Formula, Symmetry, Theory, Result
BiLiF6, "R-3, No. 148", r2SCAN+rVV10, density 5.45 g/cm³; energy above competing phases -107 meV/atom; cohesive energy 3.58 eV/atom
TiZrN2, "R-3m, No. 166", r²SCAN, bulk modulus 270 GPa